Crystal & Space group & System & Method & Result \\
\hline
strontium peroxide & No. 63 & using the CaO₂ cell parameters & DD-r²SCANH & calculated Eg^dir 6.841 eV \\
SmNiSi₂ & No. 63 & - & r²SCAN & elastic tensor component C44 95.4 GPa; elastic tensor component C55 72.3 GPa; elastic tensor component C66 87.9 GPa \\
K₂NaNiF₆ & No. 139 & (110) surface, outermost layer half a layer of K, subsurface F & r²SCAN+U & on-site magnetic moment μ of the outermost Ni atoms 0.91 Bohr magnetons \\
Li₂MnSnSe₄ & No. 82 & +3% biaxial strain parallel to (110), zero out-of-plane strain & PBEsol+DMFT & largest screened d-shell local moment in the paramagnetic phase 4.811 Bohr magnetons; largest instantaneous d-shell moment m_inst 4.831 Bohr magnetons \\
CoNiIr & C2/m & - & r²SCAN & asymmetry parameter of the electric field gradient at Co 0.98; size of the Co NMR quadrupolar coupling CQ 19.4 MHz; Co NQR frequency ν_NQR (highest line) 3.73 MHz; Vzz at the Ni nucleus -1.66 ×10²¹ V/m²; asymmetry parameter of the electric field gradient at Ni 0.57 \\
Sr₂SeO₅ & No. 107 & - & r²SCAN & electron effective mass mn* (density of states) 0.62 m_e; conduction band effective density of states Nc at 300 K 1.2e+19 cm⁻³; energy distance from the lowest conduction band to the next 2.48 eV; effective mass of holes 2.7 m_e; density of states effective mass of holes 3.1 m_e; valence band effective density of states Nv at 300 K 1.4e+20 cm⁻³ \\
Ca₂VWO₆ & No. 14 & - & r²SCAN+U & bulk elastic modulus 158 GPa \\
La6AsS5 & C2/m & - & r²SCAN+rVV10 & mean atomic volume 26 A^3/atom \\